Computed values

Q: What does r²SCAN-L give for FeCoPt2O6 [Cmmm] (remark: doubtful: it includes the strain energy of another functional's geometry)?
A: The ΔE_mix vs. Cmmm CoPtO3 and Cmmm FePtO3 is -13.17 meV atom⁻¹.